Computed values

According to r²SCAN+rVV10, Y8PtTe4S3 in #166 has a reflectance at a wavelength of 450 nm of 26 %, a reflectance at a wavelength of 550 nm of 28 %, a reflectance at a wavelength of 633 nm of 39 % and a reflectance at a wavelength of 650 nm of 40 %.
At the r²SCAN level, the cobalt ruthenium phosphide CoRuP in #129 shows a reflectance at a wavelength of 450 nm of 52 %, a reflectance at a wavelength of 550 nm of 58 %, a reflectance at a wavelength of 633 nm of 59 % and a reflectance at a wavelength of 650 nm of 59 %.
According to r²SCAN, Hf4GeP in #124 has a reflectance at a wavelength of 450 nm of 46 %, a reflectance at a wavelength of 550 nm of 50 %, a reflectance at a wavelength of 633 nm of 53 % and a reflectance at a wavelength of 650 nm of 53 %.
At the r²SCAN level, BaLaCuSi3 in Fmmm shows a reflectance at a wavelength of 450 nm of 42 %, a reflectance at a wavelength of 550 nm of 46 %, a reflectance at a wavelength of 633 nm of 41 % and a reflectance at a wavelength of 650 nm of 40 %.
According to r²SCAN, La3Ru2Zn in P4/mmm has a reflectance at a wavelength of 450 nm of 55 %, a reflectance at a wavelength of 550 nm of 55 %, a reflectance at a wavelength of 633 nm of 56 % and a reflectance at a wavelength of 650 nm of 56 %.
At the r²SCAN level, the magnesium platinum antimonide MgPt6Sb in #123 shows a reflectance at a wavelength of 450 nm of 59 %, a reflectance at a wavelength of 550 nm of 67 %, a reflectance at a wavelength of 633 nm of 60 % and a reflectance at a wavelength of 650 nm of 60 %.
At the r²SCAN level, the Ba-Pt-Zn-In compound Ba2Pt4Zn3In in #115 shows a reflectance at a wavelength of 450 nm of 43 %, a reflectance at a wavelength of 550 nm of 58 %, a reflectance at a wavelength of 633 nm of 62 % and a reflectance at a wavelength of 650 nm of 62 %.
At the r²SCAN level, La2Pt3ZnSi4 in P-4m2 shows a reflectance at a wavelength of 450 nm of 44 %, a reflectance at a wavelength of 550 nm of 45 %, a reflectance at a wavelength of 633 nm of 42 % and a reflectance at a wavelength of 650 nm of 42 %.
At the r²SCAN level, the Y-Pd-Al compound Y3PdAl2 in #123 shows a reflectance at a wavelength of 450 nm of 52 %, a reflectance at a wavelength of 550 nm of 57 %, a reflectance at a wavelength of 633 nm of 58 % and a reflectance at a wavelength of 650 nm of 58 %.
According to r²SCAN, MgNi2Zn in Fm-3m has a reflectance at a wavelength of 450 nm of 37 %, a reflectance at a wavelength of 550 nm of 58 %, a reflectance at a wavelength of 633 nm of 63 % and a reflectance at a wavelength of 650 nm of 63 %.
At the r²SCAN level, the La-Zn-Ga compound La8Zn2Ga in #12 shows a reflectance at a wavelength of 450 nm of 66 %, a reflectance at a wavelength of 550 nm of 69 %, a reflectance at a wavelength of 633 nm of 67 % and a reflectance at a wavelength of 650 nm of 67 %.
According to r²SCAN, the Sc-Cu-Al compound Sc4Cu3Al in #123 has a reflectance at a wavelength of 450 nm of 40 %, a reflectance at a wavelength of 550 nm of 41 %, a reflectance at a wavelength of 633 nm of 45 % and a reflectance at a wavelength of 650 nm of 45 %.